Simulation summary

ThGeN (space group P21/m) by DFT (r2SCAN) → unscreened plasma energy of free electrons 3.52 eV, least unscreened plasma energy over polarisations 1.89 eV, lowest plasmon 1.27 eV, interband onset 0.44 eV, width of clear window above plasmon 0.08 eV, sunlight absorbed by an opaque piece 64 %
NbIrZn (space group P-62m, No. 189) by DFT (r2SCAN) → volume 15.2 Å³ per atom
Sr2MgPd4Sb3 (space group P-4m2, No. 115), neutral antimony vacancy (5-fold site), 30 atoms per supercell, pure elements as reference by DFT-PBEsol → defect formation energy 2.99 eV
Rb3KNa2Bi2 (space group P3m1, No. 156) by r2SCAN+rVV10 → distance to the next valence band 0.00 eV
rutile titanium(IV) oxide, copper replacing titanium by hybrid DFT (HSE06) (remark: further charges may be stable) → emission width at 300 K (electron capture at charge -1) 0.63 eV
Cu3Au4In (space group I4/mmm) by DFT (r2SCAN) → states at Fermi level with spin-orbit coupling 0.30 per eV per atom
CsPuH2Cl8 (space group P-1, No. 2) by r2SCAN+rVV10 → quadrupole coupling size (H) 0.160 MHz, highest NQR line (H) 0.121 MHz
BiFe2ScO6 (space group R3, No. 146) by r2SCAN+U and HSE06 → largest longitudinal e 1.92 C/m², largest longitudinal d 8.1 pC/N, largest shear d 12.0 pC/N, size of hydrostatic d 10.7 pC/N, largest longitudinal g 33.2 mV m/N, largest thickness coupling k2 7.5 %
CaLa2InN (space group P4/mmm, No. 123) by r2SCAN+rVV10 → states at the Fermi level 0.29 per eV per atom
LaTiPd6 (space group P4/mmm, No. 123) by DFT (r2SCAN) → resistivity times mean free path along worst axis 29.2 ×10⁻¹⁶ Ω m²
BaAgNbS4 (space group P21/m, No. 11), mobile electrons by HSE06 with spin–orbit coupling → Seebeck coefficient at 900 K (doping 1e+18 per cm³) -816 μV/K, Seebeck coefficient at 900 K (doping 1e+19 per cm³) -617 μV/K, Seebeck coefficient at 900 K (doping 1e+20 per cm³) -419 μV/K, Seebeck coefficient at 900 K (doping 1e+21 per cm³) -219 μV/K
MgScNS (space group P4/mmm, No. 123) by PET-OMat-S+D3(BJ) (machine-learned potential) → bulk modulus 128 GPa
ZrVCo2 (space group Pnma, No. 62) by DFT (r2SCAN) → net moment 0.00 μB per atom
Mn3C (trimanganese carbide) (space group Pnma, No. 62) by DFT (r2SCAN) → shear modulus 87 GPa, Young's modulus 209 GPa
Mn2Al13(0 1 2) surface (space group P-1, No. 2) by DFT (r2SCAN) → surface energy 1.11 J/m²
BaPdIn2Sn (space group I4mm, No. 107) by DFT (r2SCAN) → quadrupole coupling size (In) 199 MHz, highest NQR line (In) 33.2 MHz, field gradient Vzz (Sn) -1.29 ×10²¹ V/m², field gradient's asymmetry (Sn) 0.00
AgCdCl6 (space group P-1) by r2SCAN+rVV10 → mean electron mass 35.00 electron masses
GeSi5 (space group P2/c, No. 13), biaxial ε∥ = +2%, (001) plane by MS2 → hole mass (harmonic mean over directions) 0.238 m_e, energy relative to the unstrained cell 8.804 meV/atom, mean in-plane stress, positive in tension 3.419 GPa
CdZnSi2As4 (space group I-4) by DFT (r2SCAN) → highest phonon frequency 412 cm-1, highest longitudinal phonon frequency at gamma 402 cm-1, mean phonon frequency 204 cm-1, Debye temperature of the mean phonon frequency 392 K, widest phonon gap 121 cm-1, zero point energy 38.0 meV/atom
Y2ScNi9 (space group R-3m) by DFT (r2SCAN) → states at the Fermi level per eV per atom of its element (Y 4d) 0.41, states at the Fermi level per eV per atom of its element (Sc 3d) 0.52, states at the Fermi level per eV per atom of its element (Ni 3d) 0.63
CuTaF6 (space group R-3, No. 148) by DFT (r2SCAN) → gap slope with pressure -20.4 meV/GPa, calculated gap slope with log volume 0.30 eV, calculated least direct gap slope with log volume 0.17 eV, hydrostatic bulk modulus 14.8 GPa
NaSr2Cd2Sb3 (space group Pnma, No. 62) by r2SCAN+rVV10 → electron density of states mass 0.38 m_e, effective density of conduction states at 300 K 5.9e+18 per cm³, distance to the next conduction band 0.19 eV, hole mass 0.35 m_e, hole density of states mass 0.56 m_e, effective density of valence states at 300 K 1.1e+19 per cm³
PtInSi (space group P4/nmm, No. 129), uniaxial strain ∥ [110]: -0.75% by DFT-PBEsol → density of states within about 0.2 eV of the Fermi level 0.322 states/eV per atom, energy relative to the unstrained cell 0.247 meV/atom, uniaxial stress, positive in tension -0.677 GPa
AgScHfS4 (space group Imma, No. 74) by DFT (r2SCAN) → bulk over shear modulus 2.88, longitudinal sound speed 4.74 km/s, transverse sound speed 2.31 km/s, mean sound speed 2.59 km/s, Debye temperature 276 K, minimum lattice thermal conductivity 0.67 W/(m K)